Mg2ZnNiO4 (Cmmm) by MACE-MPA-0 (machine-learned potential) (remark: not the ground state) → cell volume V 156.4 Å³, number of formula units Z 2